Computed values

We ran r2SCAN on stannous fluoroborate (Sn(BF4)2) (space group #82) and found that its quadrupole splitting of ¹¹⁹Sn is 0.09 mm/s.